Computed values

compound, space group, case, functional, remark, result, expt.
ordered Cs0.5K0.5O, #15, -, DFT-r2SCAN, -, static dielectric constant ε_0 8, -
FeIn2Te4, #121, -, r2SCAN+rVV10, -, m* of holes parallel to the (001) plane 2.3 m0; hole effective mass along the c axis 6.4 m0, -
LiPmTe2, #166, -, r2SCAN+rVV10, -, m* of holes parallel to the (001) plane 1.4 m0; hole effective mass along the c axis 0.23 m0, -
Sc2CuSn6, #65, -, DFT-r2SCAN, -, bulk modulus K 70 GPa, -
tetragonal Fe2B, #140, -, HSE06+D3, -, ΔE_f -0.2 eV atom⁻¹, formation enthalpy -71.2 kJ/mol (tetragonal)
NaVO2F2, #4, Mg_{Na}, DFT-HSE06, further charges may be stable, ε(+/0) − E_v 2.64 eV; donor ionization energy (+/0) 1.22 eV, -
ordered AlAs0.5Sb0.5, #115, uniaxially strained by -1.5% along [110], MS2, -, calculated band-gap energy 1.1 eV, -
Ga8P5Sb3, R3, "neutral P interstitial, 32-atom cell, from the pure elements", DFT-PBEsol, -, defect formation enthalpy ΔH_f 1.8 eV, -
Zn2SnO4, #91, O_{i}, DFT-HSE06, -, free-to-bound emission linewidth at 300 K (electron capture in charge state +1) 0.89 eV, -
GaAsSe glass (atomic ratio Ga:As:Se = 5:24:71), -, -, r2SCAN+rVV10, a learned potential made the glass, mass density ρ_m 4.471 g/cm^3; E-modulus 16.676 GPa; mean coordination number 2.370; average bond distance 2.410 Å; ΔE_f -0.066 eV atom⁻¹, -
Ca2GaSn, #11, -, DFT-r2SCAN, -, DOS at E_F with SOC 0.36 per eV per atom, -
CrSiSe3, R-3, at 300 K, r2SCAN+rVV10, -, median v_g of heat-carrying phonons along the κ_max direction 2.4 km s⁻¹; median relaxation time of heat-carrying phonons along the highest-κ direction 38 ps, -